At the PBEsol+DMFT at 600 K with a fixed double counting level, CaFeNiAs2 (I-4m2) (double counting: fixed, kelvin: 600) shows a magnetic ions' share of the states at the poorer edge of the gap by DMFT, taken as 0 if there is no gap or a wide band sets it of 0.0 %.

At the PBEsol+DMFT at 600 K with a fixed double counting level, V2CrP3 (P6_322) (double counting: fixed, kelvin: 600) shows a magnetic ions' share of the states at the poorer edge of the gap by DMFT, taken as 0 if there is no gap or a wide band sets it of 0.0 %.

At the PBEsol+DMFT at 600 K with J = 0.9 eV and a fixed double counting level, Lu2Mn3Si5 (P4/mnc) (j: 0.9, double counting: fixed, kelvin: 600) shows a magnetic ions' share of the states at the poorer edge of the gap by DMFT, taken as 0 if there is no gap or a wide band sets it of 0.0 %.

According to PBEsol+DMFT at 600 K with U = 4.5 eV, CoCl (P63/mmc) (u: 4.5, double counting: following, kelvin: 600) has a magnetic ions' share of the states at the poorer edge of the gap by DMFT, taken as 0 if there is no gap or a wide band sets it of 0.0 %.

At the PBEsol+DMFT at 600 K level, CoGeO3 (R-3) (double counting: following, kelvin: 600) shows a magnetic ions' share of the states at the poorer edge of the gap by DMFT, taken as 0 if there is no gap or a wide band sets it of 0.0 % and a mean lasting moment of the Co atoms by DMFT of 2.9 μB.

At the PBEsol+DMFT at 600 K with a fixed double counting level, VReFe2 (F-43m) (double counting: fixed, kelvin: 600) shows a magnetic ions' share of the states at the poorer edge of the gap by DMFT, taken as 0 if there is no gap or a wide band sets it of 0.0 %.

According to PBEsol+DMFT at 600 K, rutile-type CoF2 (double counting: following, kelvin: 600) has a magnetic ions' share of the states at the poorer edge of the gap by DMFT, taken as 0 if there is no gap or a wide band sets it of 93 % and a mean lasting moment of the Co atoms by DMFT of 2.9 μB.

At the PBEsol+DMFT at 600 K level, Mg5Ni2O8 (Immm) (double counting: following, kelvin: 600) shows a magnetic ions' share of the states at the poorer edge of the gap by DMFT, taken as 0 if there is no gap or a wide band sets it of 1 %.

According to PBEsol+DMFT at 600 K, Ca2VO4 (I4/mmm) (double counting: following, kelvin: 600) has a magnetic ions' share of the states at the poorer edge of the gap by DMFT, taken as 0 if there is no gap or a wide band sets it of 0.0 %.

According to PBEsol+DMFT at 600 K with no U on the anions, LiNi3O4 (Immm) (double counting: following, kelvin: 600) has a magnetic ions' share of the states at the poorer edge of the gap by DMFT, taken as 0 if there is no gap or a wide band sets it of 0.0 %.

According to PBEsol+DMFT at 600 K with a fixed double counting, Ni2PdSe2 (I4/mmm) has a magnetic ions' share of the states at the poorer edge of the gap by DMFT, taken as 0 if there is no gap or a wide band sets it of 0.0 %.

At the PBEsol+DMFT at 600 K level, MnTi3N3 (P4/mmm) (double counting: following, kelvin: 600) shows a magnetic ions' share of the states at the poorer edge of the gap by DMFT, taken as 0 if there is no gap or a wide band sets it of 0.0 %.

At the PBEsol+DMFT at 600 K level, inverse spinel CoFe2O4 (Imma) (double counting: following, kelvin: 600) shows a magnetic ions' share of the states at the poorer edge of the gap by DMFT, taken as 0 if there is no gap or a wide band sets it of 31 %.

According to PBEsol+DMFT at 600 K with a fixed double counting, CuCo3S4 (I-42m) (double counting: fixed, kelvin: 600) has a magnetic ions' share of the states at the poorer edge of the gap by DMFT, taken as 0 if there is no gap or a wide band sets it of 0.0 % and a mean lasting moment of the Co atoms by DMFT of 1.1 μB.

According to PBEsol+DMFT at 600 K with U = 7.5 eV, J = 0 eV and a fixed double counting, CaNi2Pb (P4mm) (u: 7.5, j: 0.0, double counting: fixed, kelvin: 600) has a magnetic ions' share of the states at the poorer edge of the gap by DMFT, taken as 0 if there is no gap or a wide band sets it of 0.0 %.

According to PBEsol+DMFT at 600 K, RbCr4O8 (I4/m) has a magnetic ions' share of the states at the poorer edge of the gap by DMFT, taken as 0 if there is no gap or a wide band sets it of 0.0 % and a mean lasting moment of the Cr atoms by DMFT of 2.2 μB.

According to PBEsol+DMFT at 600 K, BeMnF4 (Cmcm) (double counting: following, kelvin: 600) has a magnetic ions' share of the states at the poorer edge of the gap by DMFT, taken as 0 if there is no gap or a wide band sets it of 83 % and a mean lasting moment of the Mn atoms by DMFT of 4.9 μB.

According to PBEsol+DMFT at 600 K, Mn2N (P4/nmm) (double counting: following, kelvin: 600) has a magnetic ions' share of the states at the poorer edge of the gap by DMFT, taken as 0 if there is no gap or a wide band sets it of 0.0 %.

At the PBEsol+DMFT at 600 K with U = 7.3 eV level, α-Sr2VO4 (I4/mmm) (u: 7.3, double counting: following, kelvin: 600) shows a magnetic ions' share of the states at the poorer edge of the gap by DMFT, taken as 0 if there is no gap or a wide band sets it of 0.0 %.

According to PBEsol+DMFT at 600 K with U = 7 eV and J = 0.8 eV, RuVO5 (C2/c) (u: 7.0, j: 0.8, double counting: following, kelvin: 600) has a magnetic ions' share of the states at the poorer edge of the gap by DMFT, taken as 0 if there is no gap or a wide band sets it of 0.0 %.

At the PBEsol+DMFT at 600 K with a fixed double counting level, Nb2MnCo2Ga (R-3m) (double counting: fixed, kelvin: 600) shows a magnetic ions' share of the states at the poorer edge of the gap by DMFT, taken as 0 if there is no gap or a wide band sets it of 0.0 %.

According to PBEsol+DMFT at 600 K, Mg4MnO5 (R-3m) (double counting: following, kelvin: 600) has a magnetic ions' share of the states at the poorer edge of the gap by DMFT, taken as 0 if there is no gap or a wide band sets it of 0.0 % and a mean lasting moment of the Mn atoms by DMFT of 4.8 μB.

According to PBEsol+DMFT at 600 K, Cu3FePdO8 (R3m) (double counting: following, kelvin: 600) has a magnetic ions' share of the states at the poorer edge of the gap by DMFT, taken as 0 if there is no gap or a wide band sets it of 5 %.

At the PBEsol+DMFT at 600 K with a fixed double counting level, BaNi2S2 (I4/mmm) (double counting: fixed, kelvin: 600) shows a magnetic ions' share of the states at the poorer edge of the gap by DMFT, taken as 0 if there is no gap or a wide band sets it of 0.0 %.